Sr2SnPtO6 (Fm-3m) by GGA-PBEsol => formation energy per atom -1.86 eV per atom
HfTiPd4Al2 (P-6m2), Ge substituting for Al, 1 in 8 by OFR2 => density of states N(E) averaged over approximately EF ± 0.4 eV 0.560 states/eV per atom